chalcopyrite CuBS2; DFT-PBEsol (remark: without LO-TO splitting); ω_max(Γ) 659 1/cm
tetragonal K2PbP4O12 (I-4), at 300 K; DFT-r2SCAN; cubic anharmonic force as a percentage of the harmonic force at classical thermal displacements 14
melt-quenched amorphous Zn0.65Zr0.28Ga0.07Ox; r2SCAN+rVV10 (remark: a learned potential made the glass); electronic contribution to the dielectric constant 4.27; static dielectric constant ε_0 17.6
BaEr2S4 (Pnma); r2SCAN shifted to the HSE06 gap (remark: 4f levels left out); calculated energy difference ΔE (absorption onset minus band gap) 0.83 eV; threshold energy for direct absorption of 10 per micrometer 4.07 eV; absorption coefficient at 589 nm from direct transitions 0.00 per μm; theoretical maximum power conversion efficiency of a 0.5 μm thick solar cell from direct absorption 2.0 %
monoclinic SmNbO4; DFT-r2SCAN; surface oxygen vacancy formation energy 6.11 eV
rhombohedral K4Y3ScS8 (R-3m); DFT-HSE06; calculated fundamental gap including spin–orbit effects 3.05 eV
α-quartz SiO2, Ga_Si–N_O center; PBE0; (0/+) charge transition level above the VBM 2.25 eV; (-/0) charge transition level above the VBM 3.34 eV; (2-/-) charge transition level above the VBM 5.84 eV
Pd5Au2Al (I4/mmm); DFT-r2SCAN; average atomic basin volume of palladium from Bader analysis 16.2 Å^3; average atomic basin volume of gold from Bader analysis 17.3 Å^3; average atomic basin volume of aluminum from Bader analysis 6.9 Å^3
tetragonal Mg3ZrAg4 (P4/mmm); DFT-r2SCAN; Zr local moment 0.49 μB
orthorhombic Sc2Hf2Zr (Cmcm); DFT-r2SCAN; net spin moment 0.00 μ_B/atom
CaCuScTe3 (P21/m); r2SCAN+rVV10; modulus of rigidity 19.7 GPa; modulus of elasticity 51.5 GPa; lateral contraction ratio ν 0.31; mass per unit volume 5.47 g cm⁻³; B 44.5 GPa; universal elastic anisotropy (A_U) 3.0
Mg2ZrIn4Sn (I4/mmm); DFT-r2SCAN; formation energy per atom -0.13 eV per atom